Compound  Space group  Theory  Superconducting critical temperature T_c (isotropic Migdal–Eliashberg, r2SCAN) [K]
Zr₂ScN₃  Immm  isotropic Eliashberg theory in r2SCAN  3.0